Calculated properties

formula, symmetry, case, functional, remark, result
Sr3Hf2O7, Ccce, -, "PBE0, of the electrons alone, at long wavelengths", -, Δn 0.017; refractive index n 1.921
MgV8O20, Pm, -, "PBEsol+DMFT at 600 K, paramagnetic", probably too wide, DMFT-calculated electronic gap of the paramagnet 0.4 eV
Cu3PS4, I-42m, -, DFT-r2SCAN, -, ε_inf 9.10; ε_ionic 1.61; refractive index n 3.02; Δn 0.042; below-gap reflectance 0.252; optical polarizability 23.9 Å³ per formula unit
VMnTlCl6, C2, -, r²SCAN + SOC, -, MAE/V 0.016 MJ/m³; magnetic anisotropy energy (MAE) 0.012 meV per magnetic atom; spin-only magnetisation 0.33 T
Si26.4Al13O36.9N23.6 glass, -, -, r²SCAN+rVV10, a learned potential made the glass; this method failed its lab check; its conductivities tend to be low, κAF(100 K) 0.484 W/m-K; κAF(150 K) 0.752 W/m-K; κAF(200 K) 0.954 W/m-K; κAF(250 K) 1.10 W/m-K; κAF(400 K) 1.37 W/m-K; κAF(500 K) 1.46 W/m-K
WRb2OCl5, I4mm, -, r²SCAN+U+rVV10, -, principal EFG component Vzz at the O site -5.58 ×10²¹ V/m²; EFG asymmetry parameter η at the O site 0.00; O quadrupolar coupling constant CQ (absolute value) 3.45 MHz; maximum oxygen nuclear quadrupole resonance (NQR) frequency 1.04 MHz
PdTiSi(001) slab, Pnma, 11.0 Å thick layer, MACE-MPA-0 (machine-learned potential), -, surface energy γ 2.05 J/m2
Ruddlesden-Popper Al2La2SrO7, I4/mmm, V_La defect, r²SCAN with HSE06 band edges, further charges may be stable, (3−/2−) triple acceptor level above the valence band 1.46 eV; (3−/2−) triple acceptor level below the conduction band 2.92 eV
NbCrP, P-62m, -, DFT-r2SCAN, -, maximum ρλ over the transport axes 34.2 ×10⁻¹⁶ Ω m²
PaSr2Li3Se6, C2/m, -, r²SCAN+rVV10, -, cell volume per atom 25.4 Å³/atom
Zn3Pt2IrLa3, P-62m, -, DFT-r2SCAN, -, imaginary part of the interband dielectric function at 3 eV 12; imaginary part of the interband dielectric function at 5 eV 7.9
CaGaAlSe4, P4/nbm, -, r²SCAN+rVV10, -, cell volume per atom 24.8 Å³/atom
SiN0.124 glass (density 2.247 g/cm³), -, -, r²SCAN+rVV10, a learned potential made the glass, harmonic specific heat at 500 K 0.850 J/(g K); harmonic specific heat at 600 K 0.875 J/(g K)
PdSeO4, C2/c, -, DFT-r2SCAN, -, highest polar LO phonon frequency 858 cm^-1
AgNiCo3Nb, R3m, under 2 GPa, PBEsol+DMFT, -, largest long-lived d-shell local moment in the paramagnetic state 0.522 μ_B; largest instantaneous d-shell magnetic moment 1.768 μ_B; quasiparticle mass enhancement factor m*/mb 1.856
"Ga0.8125Al0.1875N/In0.1875Al0.5Ga0.3125N heterostructure, pseudomorphic on Ga0.8125Al0.1875N(10−10)", -, -, HSE06 + SOC, this method failed a lab check: barrier for holes, VBM of Ga0.8125Al0.1875N relative to In0.1875Al0.5Ga0.3125N 0.0423 eV
Sn2Au, Pnnm, (010) plane strained biaxially by +3%, DFT-HSE06, -, lowest optical phonon frequency at Γ (imaginary shown as negative) 41.35 cm^-1
Tl3LiCl6, P21/c, -, r²SCAN+rVV10, -, cell volume per atom 25.6 Å³/atom
HfVF6, C2/m, -, r²SCAN+U, -, energy above the convex hull 0.0 meV atom⁻¹; crystal density 4.33 g cm⁻³; formation energy with SOC -3.681 eV atom⁻¹
SnMnF6, R-3, at T = 300 K, r²SCAN+U, -, median mean free path Λ of thermal energy carriers 11 nm; median speed of heat-carrying phonons 2.5 km s⁻¹; median lifetime of heat-carrying phonons 4.6 ps
TaTi4Bi7O21, C2, -, DFT-r2SCAN, -, "hole effective mass along the c axis 3.0 m0; m*h,b 3.6 m0"
Al2Pd2Rh, Cmmm, -, DFT-r2SCAN, -, minimum palladium–aluminum bond distance d_min 2.54 Å; minimum rhodium–aluminum bond distance d_min 2.58 Å
AlAsTe, Pca21, at T = 300 K, DFT-r2SCAN, -, κL 5.4 W/m-K; κ_lat without phonon-isotope scattering 5.5 W/m-K; lattice thermal conductivity κL for 100 nm grains 3.6 W/m-K; lattice thermal diffusivity 3.2 mm²/s; constant-volume volumetric heat capacity ρc_v 1.67 MJ/(m³ K); Cv-weighted anharmonic phonon linewidth as % of frequency 1.3
MgZnInBr5, C2/c, -, r²SCAN+rVV10, -, cell volume per atom 29.6 Å³/atom